DFT results

Formula	Space group	Theory	Result	experiment
La2Co2O3Se2	I4/mmm	DFT (r2SCAN)	density 6.54 g/cm^3; decomposition energy ΔE_d (compound minus competing phases) 43 meV/atom; atomisation energy per atom 5.61 eV atom⁻¹	-
Li3Ni2O2F3	I4/mmm	r2SCAN+U	density 4.37 g/cm^3; decomposition energy ΔE_d (compound minus competing phases) 42 meV/atom	-
ReOCl3	P2/m	DFT (r2SCAN)	density 4.58 g/cm^3; decomposition energy ΔE_d (compound minus competing phases) 124 meV/atom; atomisation energy per atom 3.82 eV atom⁻¹	-
yttrium titanium tantalate (YTiTaO6)	Pc	DFT (r2SCAN)	density 6.52 g/cm^3; decomposition energy ΔE_d (compound minus competing phases) 2 meV/atom; atomisation energy per atom 7.24 eV atom⁻¹	-
A15 V3Ir	Pm-3n	DFT (PBEsol)	density 10.83 g/cm^3; average distance from each atom to its closest neighbor 2.435 angstrom; lattice parameter a 4.730 angstrom; mean distance between the iridium site and the 12 closest atoms 2.644 angstrom	a = 4.788 Å (A15)
Fe2VAl	Fm-3m	DFT-LDA	density 7.23 g/cm^3; electronic density of states at the Fermi level N(E_F) 0.08 per eV per atom	-
MnFeCoB	F-43m	DFT (r2SCAN)	density 7.90 g/cm^3; decomposition energy ΔE_d (compound minus competing phases) 537 meV/atom; atomisation energy per atom 4.51 eV atom⁻¹; electronic density of states at the Fermi level N(E_F) 0.48 per eV per atom	-
CsTaO2F2	P-62m	r2SCAN+rVV10	density 6.06 g/cm^3; atomisation energy per atom 6.07 eV atom⁻¹	-
FeSnF8	C2/m	r2SCAN+U	density 4.29 g/cm^3	-
Ba3SbI3	Pm-3m	r2SCAN+rVV10	density 4.47 g/cm^3; decomposition energy ΔE_d (compound minus competing phases) 27 meV/atom; atomisation energy per atom 3.80 eV atom⁻¹	-
AgTaS3	Cmcm	r2SCAN+rVV10	density 6.97 g/cm^3; decomposition energy ΔE_d (compound minus competing phases) -31 meV/atom; atomisation energy per atom 4.96 eV atom⁻¹	AgTaS3 (phase not stated): density = 6.82 g/cm³ (orthorhombic, layered)
Na2CoO3	C2/m	DFT (r2SCAN)	density 4.24 g/cm^3; decomposition energy ΔE_d (compound minus competing phases) 7 meV/atom; atomisation energy per atom 4.03 eV atom⁻¹	-